DFT results

1. 1T-ZrTe2 (space group P-3m1): hybrid DFT (HSE06) theoretical band gap E_g 0.0 eV
2. monoclinic Sc2Se3 (scandium sesquiselenide) (space group P2_1/m, no. 11), (010) facet, 5.7 Å thick: HSE03 theoretical band gap E_g 1.9 eV [measured: bulk Sc2Se3 (Fddd): band gap 2.13 eV]
3. monoclinic WBC (space group P2/c, no. 13), (2+2) SL: HISS theoretical band gap E_g 0.0 eV
4. C7H7N5O2S (space group P-1): hybrid DFT (HSE06) theoretical band gap E_g 4.8 eV